First-principles data

At the r2SCAN meta-GGA level, Ti$_5$TeS$_3$ in Cm, no. 8 shows an average first-shell bond length around the Ti site of 2.656 Å.